CoCu2PdSc4 (R-3m)
functional: r2SCAN + SOC
Co orbital magnetic moment (spin quantization axis along c): 0.047 Bohr magnetons
m_orb(Co) for M ∥ a: 0.048 Bohr magnetons

Mg3N5PSi (P21)
functional: r2SCAN+rVV10
energy relative to the most stable decomposition products: 31 meV per atom